Simulation summary

crystal, symmetry, system, experiment, theory, remark, result
CoSi (cobalt monosilicide), "P2_1/c, monoclinic", -, "CoSi (B20, P213): density = 6.5 g/cm³", r²SCAN, -, density 6.85 g/cm³; energy above competing phases 29 meV/atom; cohesive energy 5.13 eV/atom; states at Fermi level 0.10 per eV per atom
ordered Cd0.5Zn0.5S, "Pmc2_1, orthorhombic", -, -, r²SCAN, -, calculated non-polar reference's band gap 1.67 eV
HfZrO4, Pc, "Ta on Hf's site next to Y on Hf's site, an ordered alloy", -, PBE0, -, metastable transition level above valence band (-1/-2) 5.65 eV
TbB12 (terbium dodecaboride), "Fm-3m, cubic", -, -, r²SCAN, -, states at the Fermi level per eV per atom of its element (Tb 5d) 0.21; states at the Fermi level per eV per atom of its element (B 2p) 0.059
KSr2TaO5, Immm, -, -, "an independent-particle absorption spectrum (r²SCAN, shifted to HSE06's gap)", -, "long-wave birefringence by independent particles 0.064; spread of the onset of absorption between polarisations 0.10 eV; long-wave refractive index by independent particles 1.88; electronic permittivity by independent particles 3.52; absorption coefficient at 589 nm 0.00 per μm; birefringence at 589 nm, if that lies below the direct gap 0.068"
In1 O3 Ru1, "P6_3, hexagonal", -, -, r²SCAN, the magnetic order is undecided, largest atomic moment 0.64 μB; magnetisation 0.07 T; size of the spin polarisation at Fermi level 100 %; lead of parallel spins over the best other order 3 meV per magnetic atom
Al1 Ir1 Mg1 Zr1, "F-43m, cubic", -, -, LDA, -, mean electron mass 1.20 electron masses
Pd3 Se4 U1, "Pm-3n, cubic", -, -, r²SCAN, -, shear modulus 26 GPa; Young's modulus 70 GPa
Hf2Si (dihafnium silicide), "I4/mcm, tetragonal", +1% [110] uniaxial strain, -, PET-MAD-S 1.6 (machine-learned potential), -, lowest optical phonon at the zone centre (negative if imaginary) 103.8 cm⁻¹
C24H14N2, P21, -, -, r²SCAN+rVV10, -, electron density of states mass 8.3 m_e; effective density of conduction states at 300 K 6e+20 per cm³; distance to the next conduction band 0.00 eV; hole mass 14 m_e; hole density of states mass 6.5 m_e; effective density of valence states at 300 K 4.2e+20 per cm³
Al2 Bi1 Sb1, "I-42d, tetragonal", Sb_i defect, -, HSE06, further charges may be stable, transition level above valence band (+1/0) 0.42 eV; transition level below conduction band (+1/0) 0.84 eV
ML WSi2N4 contacted by Ta2Se, -, -, -, r²SCAN+rVV10, -, unrelaxed work of separation 0.347 J/m²; spacing 3.277 Å; work function of the contact 3.818 eV; change of vacuum level on adding the sheet -0.079 eV
Ga3 Pd1 Pt2 Sc3, "P-62m, hexagonal", -, -, r²SCAN, -, bulk modulus 129 GPa
Ga1 Hf1 Rh1, "P-62m, hexagonal", "(10-10) slab, terminated by a half-occupied layer of Ga1 Hf1 Rh1, with Ga beneath", -, r²SCAN, -, tensile surface stress averaged over directions 1.2 N/m
Ir1 O6 Sn1 Sr2, "C2/m, monoclinic", -, -, MACE-MPA-0 (machine-learned potential), without LO-TO splitting, top optical phonon 653 cm⁻¹
"a-Si0.644C0.299N0.057:H (13 at.% H, ρ = 2.048 g/cm³)", -, -, -, r²SCAN, a learned potential made the glass, static dielectric constant 11.430
As2 Ba1 Cr1 O8, "C2/m, monoclinic", temp. 300 K, -, r²SCAN+U, -, median speed (heat carriers along the best direction) 2.2 km/s; median lifetime (heat carriers along the best direction) 1.1 ps
Cu (111) on a GeO2 (101) (rutile type) substrate, -, -, -, r²SCAN+rVV10 with HSE06 band edges, -, electron barrier 0.55 eV
MgTl2Se4, P-42m, -, -, PBEsol, -, lowest optical phonon at the zone centre (negative if imaginary) 34.97 cm⁻¹
Al9 La1 Mn2, "P6/mmm, hexagonal", -, -, r²SCAN, -, states at the Fermi level per eV per atom of its element (La 5d) 0.25; states at the Fermi level per eV per atom of its element (La 4f) 0.13; states at the Fermi level per eV per atom of its element (Mn 3d) 0.80; states at the Fermi level per eV per atom of its element (Al 3p) 0.17
Ba2Bi2CuMgF14, C2/c, -, -, r²SCAN+U, -, mean Bader basin volume (Ba) 24.3 Å³; mean Bader basin volume (Bi) 16.4 Å³; mean Bader basin volume (Cu) 9.2 Å³; mean Bader basin volume (Mg) 5.0 Å³; mean Bader basin volume (F) 14.8 Å³
Sr2TaN3, Cmc21, -, -, r²SCAN, -, mean Bader basin volume (Sr) 19.2 Å³; mean Bader basin volume (Ta) 12.9 Å³; mean Bader basin volume (N) 20.5 Å³
"a-Ge–Sb–Te–Se (22 at.% Ge, 20 at.% Sb, 33 at.% Te and 25 at.% Se)", -, -, -, r²SCAN+rVV10, a learned potential made the glass; this method failed its lab check; its conductivities tend to be low, Allen-Feldman thermal conductivity (600 K) 0.156 W/(m K)
Cu3PSe3S, Cm, "Mg on Cu's site, site 2a at 0 0 0, in the growth that favours it most", -, r²SCAN with HSE06 band edges, further charges may be stable, formation energy with Fermi level at valence band top (charge +1) 0.45 eV; formation energy with Fermi level at valence band top (charge 0) 1.55 eV
Sb1 Se1 Sn1, "R-3m, rhombohedral", -, -, r²SCAN+rVV10, -, shear modulus 17.2 GPa; Young's modulus 43.3 GPa; Poisson ratio 0.26; density 5.93 g/cm³; hydrostatic bulk modulus 25.9 GPa; universal anisotropy index 1.4
CaNi3ZnC, P6/mmm, -, -, HSE06, -, calculated band gap 0.0 eV
Ni4B2S6O25, P-3, -, -, r²SCAN+U, -, energy of formation -1.6 eV per atom
CdSiAsP, Cc, carriers: holes, -, HSE06, -, "hole mass in HSE06 without spin-orbit coupling, in the lightest direction 0.17 mₑ; hole mass in HSE06 without spin-orbit coupling, in the heaviest direction 0.77 mₑ; assured density-of-states mass of the holes in HSE06 without spin-orbit coupling 0.37 mₑ; complexity factor of the holes in HSE06 without spin-orbit coupling 1.2; assured complexity factor of the holes in HSE06 without spin-orbit coupling 1.2; least vertical distance from the holes' band to the next, near its edge, in HSE06 without spin-orbit coupling 0.25 eV"
Ag1 Mg5 Ni4, "P4/mmm, tetragonal", -, -, r²SCAN, -, resistivity times mean free path along worst axis 19.6 ×10⁻¹⁶ Ω m²
Ce8 S17 Ta1, "C2/m, monoclinic", -, -, r²SCAN, -, energy of formation -2.0 eV per atom
anti-CdI2-type dititanium oxide, -, -, -, rev-vdW-DF2, -, volume 12 Å³ per atom
CdC10N2H8I2, "Cmmm, orthorhombic", -, -, r²SCAN + spin-orbit coupling, -, "undoped Seebeck coefficient (b, 900 K) -126 μV/K; undoped Seebeck coefficient (c, 900 K) 806 μV/K"